First-principles data

formula; symmetry; theory; result
tetragonal Eu2CoRu3Ge4; #115; r2SCAN meta-GGA; "unit cell volume 180.2 Å³; number of formula units Z 1"
alpha-NbO2; #88; HSE06+D3; "unit cell volume 1096 Å³; number of atoms in the cell 96"
Ir4Sn3Ge; Pm; r2SCAN meta-GGA; "unit cell volume 147.8 Å³; number of formula units Z 1"
orthorhombic RuB2; -; DFT (PBEsol); "unit cell volume 53.03 Å³; number of formula units Z 2"
cubic BaLaTi2O6; #225; r2SCAN meta-GGA; "unit cell volume 498.0 Å³; number of formula units Z 4"
CdInPS; R3m; PET-OMAD-S (machine-learned potential); "unit cell volume (hexagonal axes) 301.5 Å³; number of formula units Z 3"
orthorhombic Co6GaAl5; #65; DFT (PBEsol); "unit cell volume 270.6 Å³; number of atoms in the cell 24"
monoclinic C15H18O3S; #4; r2SCAN+rVV10; unit cell volume (74 atoms) 650.5 Å³
CdHgZnSe3; P3m1; PBE+D3(BJ); "unit cell volume 165.4 Å³; number of formula units Z 1"
BiThN; P4/nmm; r2SCAN+rVV10; "unit cell volume 146.9 Å³; number of atoms in the cell 6"
monoclinic RbAg3Se2; #12; HSE06 hybrid DFT; "unit cell volume 617.8 Å³; number of formula units Z 4"
orthorhombic NbVW2; #65; BEEF-vdW; "unit cell volume 127.5 Å³; number of formula units Z 2"
PaCoGe; Pnma; r2SCAN meta-GGA; "unit cell volume 220.0 Å³; number of formula units Z 4; volume per atom 18.33 Å³"
cubic Cs2GeF6; #225; DFT (PBEsol); "unit cell volume 718.4 Å³; number of formula units Z 4"
rhombohedral Pr2ThPt2; #148; r2SCAN meta-GGA; unit cell volume (hexagonal axes, 45 atoms) 1212 Å³
rhombohedral BeCd3S2Se2; #160; optB86b-vdW; "unit cell volume (hexagonal axes, 24 atoms) 579.7 Å³; volume per atom 24.15 Å³"